Simulation summary

Calculations on ZrTi2V (P4/mmm) with r2SCAN meta-GGA yield an average Bader volume of Zr of 21.8 Å^3, an average Bader volume of Ti of 15.6 Å^3 and an average Bader volume of V of 20.0 Å^3.

With r2SCAN+U+rVV10, we obtain for monoclinic CsRbMnCl4 (P2_1/m) an average Bader volume of Cs of 38.8 Å^3, an average Bader volume of Rb of 27.7 Å^3, an average Bader volume of Mn of 13.6 Å^3 and an average Bader volume of Cl of 35.2 Å^3.

With r2SCAN meta-GGA, we obtain for Y2IrGe2 (C2/m) an average Bader volume of Y of 15.8 Å^3, an average Bader volume of Ir of 25.7 Å^3 and an average Bader volume of Ge of 23.1 Å^3.

Calculations on hexagonal HfNb3S6 (P6_322) with r2SCAN meta-GGA yield an average Bader volume of Hf of 13.3 Å^3, an average Bader volume of Nb of 13.5 Å^3 and an average Bader volume of S of 22.4 Å^3.

With r2SCAN meta-GGA, we obtain for orthorhombic W2BeB (Amm2) an average Bader volume of W of 15.1 Å^3, an average Bader volume of Be of 2.0 Å^3 and an average Bader volume of B of 10.9 Å^3.

With r2SCAN meta-GGA, we obtain for BaCu4SnP2 (P4/mmm) an average Bader volume of Ba of 25.7 Å^3, an average Bader volume of Cu of 14.5 Å^3, an average Bader volume of Sn of 22.7 Å^3 and an average Bader volume of P of 22.8 Å^3.

With r2SCAN meta-GGA, we obtain for tetragonal Ca2NiAgN (P4/mmm) an average Bader volume of Ca of 13.5 Å^3, an average Bader volume of Ni of 18.4 Å^3, an average Bader volume of Ag of 31.3 Å^3 and an average Bader volume of N of 14.1 Å^3.

Calculations on orthorhombic Sc11Pd4Ga9 (Cmmm) with r2SCAN meta-GGA yield an average Bader volume of Sc of 11.8 Å^3, an average Bader volume of Pd of 23.0 Å^3 and an average Bader volume of Ga of 24.4 Å^3.

With r2SCAN+U, we obtain for tetragonal MnPa2MoO8 (I-4m2) an average Bader volume of Mn of 9.7 Å^3, an average Bader volume of Pa of 14.7 Å^3, an average Bader volume of Mo of 11.0 Å^3 and an average Bader volume of O of 11.5 Å^3.

With r2SCAN meta-GGA, we obtain for tetragonal NbRhPdAu (I-4m2) an average Bader volume of Nb of 12.8 Å^3, an average Bader volume of Rh of 16.2 Å^3, an average Bader volume of Pd of 15.7 Å^3 and an average Bader volume of Au of 17.9 Å^3.

Calculations on orthorhombic Ti2IrPd5 (Pbam) with r2SCAN meta-GGA yield an average Bader volume of Ti of 9.3 Å^3, an average Bader volume of Ir of 18.3 Å^3 and an average Bader volume of Pd of 16.1 Å^3.

With r2SCAN meta-GGA, we obtain for orthorhombic La3GaSi2 (Pnma) an average Bader volume of La of 26.2 Å^3, an average Bader volume of Ga of 22.1 Å^3 and an average Bader volume of Si of 30.3 Å^3.